[r²SCAN] orthorhombic Ba₂SiO₄ (Pnma, no. 62): unit cell volume (Z = 4) = 448.0 Å³
[r²SCAN] Sr₂Mn₂SnO₈ (C2/m, no. 12): unit cell volume (Z = 2) = 346.2 Å³, volume per atom = 13.32 Å³
[vdW-DF-C09] InAlAsSb (R3m, no. 160): unit cell volume (hexagonal axes) = 349.1 Å³, number of formula units Z = 3
[SevenNet-0 (machine-learned potential)] beta-quartz GeO₂ (P6₂22, no. 180): unit cell volume (9 atoms) = 150.9 Å³
[r²SCANh] Bi₃CuO₆ (P2/m, no. 10): unit cell volume = 145.2 Å³, number of atoms in the cell = 10
[r²SCAN] CuGaSeS (P4̄, no. 81): unit cell volume (16 atoms) = 322.8 Å³
[r²SCAN] Ta2As4O11 (P-1): unit cell volume (Z = 2) = 498.1 Å³, volume per atom = 14.65 Å³
[PBEsol] MgZnTe₂ (Pmn2₁, no. 31): unit cell volume = 244.4 Å³, number of formula units Z = 2